compound; space group; theory; result
HfRu6Ge4; P-6m2; PBEsol; "cell volume 163.1 Å³; number of atoms in the cell 11"
cubic perovskite TaRbO3; -; r²SCAN+SOC; cell volume (Z = 1) 65.52 Å³